mBJ gives GaLiMn2O4 (I-42m) (remark: not the ground state) a total magnetic moment per formula unit of 10.0 μ_B.
r2SCAN+U gives Co3Mn3Ti2O16 (Cm) a net magnetic moment of 0.00 μB/formula unit.
r2SCAN+U predicts that CoF4Mn (Cm) has a total spin moment of 0.00 μB/formula unit.
r²SCAN gives NbRe2B (Pnma) a total magnetic moment per formula unit of 0.00 μB.
r2SCAN+rVV10 predicts that BiBeCl5 (Cmcm) has a total spin moment of 0.00 μB/formula unit.
PBEsol gives Al2CsO4Tl (C2) a net moment of 0.00 μB/formula unit.
r2SCAN+rVV10 predicts that CeCl6CuK (C2/c) has a total magnetic moment per formula unit of 0.00 μ_B.
r2SCAN+rVV10 predicts that GeRb3S3 (C2/m) has a magnetic moment per formula unit of 0.00 μB.
r²SCAN predicts that BaCaO8S2 (P-3m1) has a magnetic moment of 0.00 μB/formula unit.
r2SCAN+U+rVV10 gives CuO3V (R3c) a total magnetic moment of 0.00 μB per formula unit.
r²SCAN gives BeO7W2 (C2) a total magnetic moment of 0.00 μB per formula unit.
rev-vdW-DF2 gives CoMnPbZr (F-43m) (remark: not the ground state; doubtful: the cells may be in different spin or electronic states, so their differences needn't come from the stated change) a total spin moment of 3.85 μB/formula unit.
B3LYP predicts that As4BeGe2Mg (I-4) has a total spin moment of 0.00 μB per formula unit.
r2SCAN+U+rVV10 predicts that GaMoO3 (R-3) has a total spin moment of 0.00 μB/formula unit.
r2SCAN+U predicts that BiMn6O8(PO4) (F-43m) has a magnetic moment of 26.0 μB/formula unit.
r²SCAN predicts that TaCo6Cu (P4/mmm) (remark: another spin order may be lower) has a net moment per formula unit of 7.53 μB.
HSE06 gives AgCoCuNi3Sn2 (Pm) (remark: another spin order may be lower) a net magnetic moment of 2.07 μB/formula unit.
r2SCAN+U gives GaO4V (Cmcm) a total magnetic moment of 0.00 μB per formula unit.
r2SCAN+rVV10 gives CeK3Te6U2 (C2/m) a magnetic moment per formula unit of 0.00 μB.
r²SCAN predicts that Co2NbSi (Cmc21) has a magnetic moment per formula unit of 0.00 μB.
r2SCAN+rVV10 gives La2Mg2Te5 (R-3m) a net moment per formula unit of 0.00 μB.
r²SCAN predicts that AsAt3Ra3 (Pmmm) has a magnetic moment of 0.00 μB/formula unit.
r2SCAN+rVV10 predicts that Te4Tl3U (P2/c) has a net moment of 0.00 μB/formula unit.
PBE predicts that NiAs-type PtSb has a net moment per formula unit of 0.00 μB.
r²SCAN gives MgO4TlV (P63) a magnetic moment of 0.00 μB/formula unit.
r²SCAN predicts that FeGeMn2 (Cmcm) has a total spin moment per formula unit of 8.51 μB.
r2SCAN+rVV10 predicts that Mo2O8RbSb (Pcca) has a magnetic moment of 0.00 μB/formula unit.
r2SCAN+U predicts that F6PbRb2Sr (P21/c) has a total magnetic moment per formula unit of 0.00 μB.
PBEsol predicts that Br3Cl3Na2Os (Fmm2) (remark: another spin order may be lower) has a total magnetic moment per formula unit of 2.00 μB.
r²SCAN gives Fe4GaV (Cmmm) a total magnetic moment per formula unit of 8.25 μ_B.
r2SCAN+rVV10 gives La3PuRb3S8 (R-3m) a magnetic moment of 4.00 μB/formula unit.
r²SCAN gives CrNa2NbO4 (P63/mmc) a total magnetic moment of 0.00 μB per formula unit.